HfOs [Pm-3m] was studied in r2SCAN meta-GGA, where its volume of the conventional unit cell (Z = 1) equals 34.14 Å³.

CaF2-type nickel disilicide was studied in AM05, where its unit cell volume equals 155.5 Å³ and its number of atoms in the cell equals 12.

Within DFT (PBEsol), Cd2SeS [Cm, monoclinic] is found to have a unit cell volume of 423.7 Å³, a number of atoms in the cell of 16 and a volume per atom of 26.48 Å³.

Ac2AgIn [P4/mmm] was studied in r2SCAN meta-GGA, where its cell volume equals 131.1 Å³ and its number of formula units Z equals 1.

Within r2SCAN meta-GGA, La2AlI3 [P-3m1, trigonal] is found to have a unit-cell volume (Z = 2) of 463.2 Å³.

hexagonal FeGe [P6/mmm] was studied in DFT (PBE), where its unit cell volume (6 atoms) equals 86.77 Å³.

RhCu4Al5 [P4/m] was studied in LAK, where its volume of the conventional unit cell equals 133.4 Å³, its number of atoms in the cell equals 10 and its volume per atom equals 13.34 Å³.

alpha2-trititanium aluminide was studied in DFT (PBEsol), where its volume of the unit cell (Z = 2) equals 129.1 Å³.

Hf2NSe2 [P-3m1, trigonal] was studied in r²SCAN+rVV10, where its cell volume V equals 93.40 Å³ and its number of formula units Z equals 1.

Ag4AuSn [C2, monoclinic] was studied in DFT (PBEsol), where its conventional cell volume equals 211.4 Å³ and its number of formula units Z equals 2.

GeSi7 [P-4m2, tetragonal] was studied in WC, where its conventional cell volume equals 163.3 Å³, its number of atoms in the cell equals 8 and its volume per atom equals 20.41 Å³.

Au3Sb [Pm-3m, cubic] was studied in PET-OMat-S (machine-learned potential), where its unit-cell volume (Z = 1) equals 79.82 Å³.

sodium gallate (NaGaO2) [I-42d, tetragonal] was studied in r2SCAN meta-GGA, where its unit-cell volume equals 205.3 Å³, its number of formula units Z equals 4 and its volume per atom equals 12.83 Å³.

WPt3 [Cm, monoclinic] was studied in r2SCAN meta-GGA, where its cell volume V (48 atoms) equals 731.0 Å³ and its volume per atom equals 15.23 Å³.

KAg2AsBr6 [R3] was studied in r²SCAN+rVV10, where its unit cell volume (hexagonal axes, Z = 3) equals 881.1 Å³.

gallium tantalate (GaTaO4) [Immm, orthorhombic] was studied in r2SCAN meta-GGA, where its cell volume V (48 atoms) equals 522.7 Å³ and its volume per atom equals 10.89 Å³.